First-principles data

Sr3Te2S (I4/mmm), interstitial Sr, in the growth that favours it most
functional: r2SCAN+rVV10 with HSE06 band edges
remark: further charges may be stable
defect formation enthalpy with the Fermi energy at midgap: 0.40 eV

Ti2VMoSe8 (Pmm2)
functional: BEEF-vdW
DOS within ~0.4 eV of EF: 0.545 states/eV per atom

KClO2 (Cmcm)
functional: r2SCAN + spin-orbit coupling
valence-band spin splitting: 0.00 meV
valence-band spin-splitting constant: 0.00 eV Å
SOC-induced conduction-band spin splitting: 0.00 meV
linear spin-splitting coefficient of the conduction band: 0.00 eV Å

CuMoTeO6 (P2_12_12)
functional: r2SCAN+U+rVV10
distance to the convex hull: 22 meV per atom
crystal density: 5.52 g/cc
spin-orbit-corrected formation energy per atom: -1.398 eV atom⁻¹